glassy Sn$_{15}$Ge$_{35}$Te$_{35}$Se$_{15}$ by r2SCAN+rVV10 (remark: a learned potential made the glass) → vibrational entropy at 300 K 5.48 k_B per atom, zero-point energy 20.9 meV/atom
glassy (Y$_{2}$O$_{3}$)$_{0.818}$(HfO$_{2}$)$_{0.182}$ by r2SCAN+rVV10 (remark: a learned potential made the glass) → vibrational entropy at 300 K 2.59 k_B per atom, zero-point energy 59.2 meV/atom
glassy (SiO$_{2}$)$_{0.907}$(B$_{2}$O$_{3}$)$_{0.093}$ by r2SCAN+rVV10 (remark: a learned potential made the glass; the cells have voids) → vibrational entropy at 300 K 1.68 k_B per atom, zero-point energy 109 meV/atom
glassy (Al$_{2}$O$_{3}$)$_{0.653}$(SrO)$_{0.347}$ by r2SCAN+rVV10 (remark: a learned potential made the glass) → vibrational entropy at 300 K 1.95 k_B per atom, zero-point energy 83.5 meV/atom
glassy (ZrO$_{2}$)$_{0.675}$(Ta$_{2}$O$_{5}$)$_{0.225}$(Al$_{2}$O$_{3}$)$_{0.099}$ by r2SCAN+rVV10 (remark: a learned potential made the glass) → vibrational entropy at 300 K 2.24 k_B per atom, zero-point energy 72.6 meV/atom
glassy (In$_{2}$O$_{3}$)$_{0.62}$(Al$_{2}$O$_{3}$)$_{0.38}$ by r2SCAN+rVV10 (remark: a learned potential made the glass) → vibrational entropy at 300 K 2.32 k_B per atom, zero-point energy 71.5 meV/atom
glassy 51B$_{2}$O$_{3}$-40BaO-9Al$_{2}$O$_{3}$ (mol%) by r2SCAN+rVV10 (remark: a learned potential made the glass) → vibrational entropy at 300 K 2.07 k_B per atom, zero-point energy 106 meV/atom
glassy As$_{13}$Te$_{63}$Se$_{24}$ by r2SCAN+rVV10 (remark: a learned potential made the glass) → vibrational entropy at 300 K 5.88 k_B per atom, zero-point energy 19.1 meV/atom
amorphous InGaZnO4 by r2SCAN+rVV10 (remark: a learned potential made the glass) → vibrational entropy at 300 K 2.63 k_B per atom, zero-point energy 62.9 meV/atom
glassy (Al$_{2}$O$_{3}$)$_{0.307}$(HfO$_{2}$)$_{0.261}$(ZrO$_{2}$)$_{0.248}$(SiO$_{2}$)$_{0.183}$ by r2SCAN+rVV10 (remark: a learned potential made the glass) → vibrational entropy at 300 K 1.90 k_B per atom, zero-point energy 83.4 meV/atom
glassy Hf$_{0.53}$Al$_{0.47}$O$_{1.284}$N$_{0.321}$ by r2SCAN+rVV10 (remark: a learned potential made the glass) → vibrational entropy at 300 K 2.07 k_B per atom, zero-point energy 77.7 meV/atom
glassy Ge$_{35}$Sb$_{8}$Se$_{57}$ by r2SCAN+rVV10 (remark: a learned potential made the glass) → vibrational entropy at 300 K 4.94 k_B per atom, zero-point energy 25.9 meV/atom
glassy Sn$_{12}$Ge$_{21}$Se$_{67}$ by r2SCAN+rVV10 (remark: a learned potential made the glass) → vibrational entropy at 300 K 4.94 k_B per atom, zero-point energy 26.9 meV/atom
amorphous Hf60Al25Sc15 oxynitride with 50% N by r2SCAN+rVV10 (remark: a learned potential made the glass) → vibrational entropy at 300 K 2.25 k_B per atom, zero-point energy 73.2 meV/atom
glassy (SnO$_{2}$)$_{0.624}$(GeO$_{2}$)$_{0.301}$(In$_{2}$O$_{3}$)$_{0.075}$ by r2SCAN+rVV10 (remark: a learned potential made the glass) → vibrational entropy at 300 K 2.35 k_B per atom, zero-point energy 71.0 meV/atom
amorphous Co50Fe39B11 by r2SCAN (remark: a learned potential made the glass) → vibrational entropy at 300 K 3.26 k_B per atom, zero-point energy 43.2 meV/atom